Formula, Space group, Theory, Result
YRuIr, Imma, r2SCAN, cell volume V (12 atoms) 213.4 Å³
PbSiGe2, P3m1, PET-MAD-S 1.6 (machine-learned potential), cell volume V 105.5 Å³; number of formula units Z 1
Sn2Ge5Si, R3m, HSE06, cell volume V (hexagonal axes) 610.6 Å³; number of formula units Z 3; volume per atom 25.44 Å³
xenotime YPO4, -, r2SCAN, cell volume V (24 atoms) 287.2 Å³
Ti2Li, I4/mmm, HSE06, cell volume V 111.6 Å³; number of formula units Z 2; volume per atom 18.60 Å³
Cu2MgSiTeSe3, Cm, r2SCAN+rVV10, cell volume V (16 atoms) 368.0 Å³
V2Mo3, R-3m, MS1, cell volume V (hexagonal axes) 219.0 Å³; number of formula units Z 3
Hg2Zn2SeTe3, P1, Stillinger-Weber (force field), cell volume V 236.3 Å³; number of formula units Z 1
Al3CdBi, P21/m, PBEsol, cell volume V (10 atoms) 208.1 Å³
KNO2, C2, LDA, cell volume V (Z = 2) 130.8 Å³
GdYIr3Ga, R3m, r2SCAN, "cell volume V (hexagonal axes, Z = 3) 322.9 Å³"
WMoS4, P-6m2, r2SCAN+D3(BJ), cell volume V 107.5 Å³; number of atoms in the cell 6
NbTa2ReS8, P3m1, PBE+D3(BJ), cell volume V 220.6 Å³; number of atoms in the cell 12
Rh3P3ICl5, P31m, LDA, cell volume V (Z = 1) 240.0 Å³
Ta12Nb3Hg3N7, P-31m, r2SCAN, cell volume V 719.5 Å³; number of formula units Z 2; volume per atom 14.39 Å³
ZnHgSe2, P3m1, Stillinger-Weber (force field), cell volume V 101.1 Å³; number of formula units Z 1
Zn2La2CuAgP4, Cm, PBEsol, cell volume V 388.2 Å³; number of formula units Z 2; volume per atom 19.41 Å³
Ta2MoN5, Immm, r2SCAN, cell volume V (Z = 2) 188.2 Å³
ThURh2Pt2, P4/nmm, r2SCAN, cell volume V (Z = 2) 235.8 Å³
Sr3TaN3, Cmcm, PET-MAD-S 1.6+D3(BJ) (machine-learned potential), cell volume V (Z = 4) 547.3 Å³
Sr2Rh3, Cmce, r2SCAN, cell volume V 448.6 Å³; number of atoms in the cell 20
K2Mo3O10, C2/c, r2SCAN+rVV10, cell volume V 939.6 Å³; number of formula units Z 4; volume per atom 15.66 Å³
liberite (Li2BeSiO4), -, PBE, cell volume V 145.1 Å³; number of atoms in the cell 16
HfTaVC2, R3m, MACE-MPA-0 (machine-learned potential), "cell volume V (hexagonal axes, 15 atoms) 188.4 Å³"
Fr2LuAgI2Br4, I4/mmm, r2SCAN, cell volume V 765.4 Å³; number of formula units Z 2
InCrO3, R3c, MACE-MPA-0 (machine-learned potential), "cell volume V (hexagonal axes, Z = 6) 345.5 Å³"
Zr2CoPtCu2Al2, P-4m2, MACE-MPA-0 (machine-learned potential), cell volume V (8 atoms) 122.7 Å³
LaGdV2O8, I-4m2, MACE-MPA-0 (machine-learned potential), cell volume V 358.8 Å³; number of formula units Z 2
Y2Mg7, R-3m, r2SCAN, "cell volume V (hexagonal axes, 54 atoms) 1368 Å³; volume per atom 25.34 Å³"
ZrTiGe2, P2/m, HSE06, cell volume V 70.16 Å³; number of formula units Z 1
GeBi2Se2Te2, R-3m, LDA, "cell volume V (hexagonal axes, Z = 3) 571.7 Å³"
pyrite-type PdSe2, -, SevenNet-l3i5 (machine-learned potential), cell volume V (12 atoms) 246.3 Å³; volume per atom 20.52 Å³